We ran r2SCAN+U on Li₄UF₈ [#62] and found that its nearest neighbours (Li–F) is 1.92 Å and its nearest neighbours (U–F) is 2.19 Å.
When Li₂Mn₂Cl₇ [#12] is calculated with r2SCAN+U+rVV10, the nearest neighbours (Mn–Cl) is 2.33 Å and the nearest neighbours (Li–Cl) is 2.48 Å.
We ran r2SCAN+rVV10 on C₁₂H₁₉Cl₃O₃Si₂ [#2] and found that its nearest neighbours (H–C) is 1.08 Å, its nearest neighbours (C–O) is 1.35 Å, its nearest neighbours (C–C) is 1.39 Å, its nearest neighbours (Si–C) is 1.82 Å and its nearest neighbours (Si–Cl) is 2.04 Å.
We ran r2SCAN+rVV10 on V₃Te₂ [#139] and found that its nearest neighbours (V–V) is 2.63 Å and its nearest neighbours (V–Te) is 2.78 Å.
We ran r2SCAN on LaPd₂Zn₂ [#139] and found that its nearest neighbours (Pd–Zn) is 2.55 Å and its nearest neighbours (La–Pd) is 3.22 Å.
When NaCuCd₂F₈ [#65] is calculated with r2SCAN, the nearest neighbours (Cu–F) is 1.89 Å, the nearest neighbours (Na–F) is 2.13 Å and the nearest neighbours (Cd–F) is 2.18 Å.
When CrW₃(PO₄)₆ [#1] is calculated with r2SCAN+U, the nearest neighbours (P–O) is 1.49 Å, the nearest neighbours (W–O) is 1.88 Å and the nearest neighbours (Cr–O) is 1.96 Å.
When Rb3U2Ge2O11 [P21/c] is calculated with r2SCAN+U, the nearest neighbours (Ge–O) is 1.74 Å, the nearest neighbours (U–O) is 1.84 Å and the nearest neighbours (Rb–O) is 2.77 Å.